According to DFT-r2SCAN, AuZr3C (Cmcm, no. 63) has a volume of the unit cell (Z = 4) of 363.0 Å³.